DFT results

TiGeO₄ in P2₁/c, no. 14 was studied in r2SCAN, where its shear modulus of elasticity equals 131 GPa, its elastic modulus equals 332 GPa, its Poisson's ratio equals 0.27, its ρ equals 5.18 g cm⁻³, its B equals 240 GPa and its universal anisotropy index A^U equals 1.0.